Simulation summary

Yb2MgReO6 in P21/c | r2SCAN meta-GGA | energy above the convex hull 29 meV per atom | cohesive energy 5.87 eV atom⁻¹ | DOS at the Fermi level 0.61 per eV per atom | unrenormalised electronic heat capacity coefficient 14.3 mJ/(mol K²) | mass density 9.50 g/cm3 | SOC-corrected formation energy -2.847 eV atom⁻¹
orthorhombic Y₃ScSe₄ in Cmmm, no. 65 | r2SCAN meta-GGA | energy above the convex hull 20 meV per atom | cohesive energy 5.26 eV atom⁻¹ | DOS at the Fermi level 0.52 per eV per atom | unrenormalised electronic heat capacity coefficient 9.84 mJ/(mol K²) | mass density 5.65 g/cm3
tetragonal MoNi₅Cu₂ in I4/mmm, no. 139 | r2SCAN meta-GGA | energy above the convex hull 36 meV per atom | cohesive energy 4.58 eV atom⁻¹ | DOS at the Fermi level 0.95 per eV per atom | unrenormalised electronic heat capacity coefficient 17.84 mJ/(mol K²) | mass density 9.52 g/cm3
Zr6Au5In in Immm | r2SCAN meta-GGA | energy above the convex hull 65 meV per atom | cohesive energy 4.98 eV atom⁻¹ | DOS at the Fermi level 0.80 per eV per atom | unrenormalised electronic heat capacity coefficient 22.6 mJ/(mol K²) | mass density 11.4 g/cm3 | SOC-corrected formation energy -0.540 eV atom⁻¹
monoclinic Pu₃Au₄Al₂ in C2/m, no. 12 | r2SCAN meta-GGA | energy above the convex hull 0.0 meV per atom | cohesive energy 4.07 eV atom⁻¹ | DOS at the Fermi level 0.83 per eV per atom | unrenormalised electronic heat capacity coefficient 17.73 mJ/(mol K²) | mass density 13.17 g/cm3 | SOC-corrected formation energy -0.673 eV atom⁻¹
orthorhombic Sr₂CaAlO₄F in Fmmm, no. 69 | r2SCAN meta-GGA | vibrational entropy S_vib at T = 50 K 12.6 J/(mol K) | vibrational entropy S_vib at T = 100 K 54.0 J/(mol K) | vibrational entropy S_vib at T = 200 K 138.6 J/(mol K) | vibrational entropy S_vib at T = 298 K 205.2 J/(mol K) | vibrational entropy S_vib at T = 600 K 343.8 J/(mol K) | vibrational entropy S_vib at T = 1000 K 453.6 J/(mol K)
Ag7As in Fm-3m | r2SCAN meta-GGA | energy above the convex hull 69 meV per atom | cohesive energy 2.80 eV atom⁻¹ | DOS at the Fermi level 0.23 per eV per atom | unrenormalised electronic heat capacity coefficient 4.32 mJ/(mol K²) | mass density 9.85 g/cm3
orthorhombic HgCdS₂ in Pna2₁, no. 33 | r²SCAN+rVV10 | molar heat capacity at constant volume at 50 K 40.0 J/(mol K) | molar heat capacity at constant volume at 100 K 63.2 J/(mol K) | molar heat capacity at constant volume at 200 K 86.0 J/(mol K) | molar heat capacity at constant volume at 298 K 93.2 J/(mol K) | molar heat capacity at constant volume at 600 K 98.0 J/(mol K) | molar heat capacity at constant volume at 1000 K 99.2 J/(mol K)
cubic Ca₄MgAu in F-43m, no. 216 | r2SCAN meta-GGA | vibrational entropy S_vib at T = 50 K 41.4 J/(mol K) | vibrational entropy S_vib at T = 100 K 104.4 J/(mol K) | vibrational entropy S_vib at T = 200 K 193.8 J/(mol K) | vibrational entropy S_vib at T = 298 K 250.8 J/(mol K) | vibrational entropy S_vib at T = 600 K 353.4 J/(mol K) | vibrational entropy S_vib at T = 1000 K 429.6 J/(mol K)
tetragonal TiPt₇ in I4/mmm, no. 139 | r2SCAN meta-GGA | energy above the convex hull 26 meV per atom | cohesive energy 6.06 eV atom⁻¹ | DOS at the Fermi level 0.86 per eV per atom | unrenormalised electronic heat capacity coefficient 16.32 mJ/(mol K²) | mass density 19.32 g/cm3 | SOC-corrected formation energy -0.489 eV atom⁻¹
rhombohedral AuInS₂ in R-3m, no. 166 | r2SCAN meta-GGA | molar heat capacity at constant volume at 50 K 35.2 J/(mol K) | molar heat capacity at constant volume at 100 K 59.2 J/(mol K) | molar heat capacity at constant volume at 200 K 83.2 J/(mol K) | molar heat capacity at constant volume at 298 K 91.2 J/(mol K) | molar heat capacity at constant volume at 600 K 97.6 J/(mol K) | molar heat capacity at constant volume at 1000 K 98.8 J/(mol K)
cubic Ru₃PdAl₄ in Im-3m, no. 229 | DFT (PBEsol) | orientation-averaged linear thermal expansion coefficient αL(300 K) 8.350 ppm/°C | mean Gruneisen parameter ⟨γ⟩ (300 K) 1.869 | Cp at room temperature 182.88 J/(mol K) | entropy at 298.15 K 200.80 J/(mol K)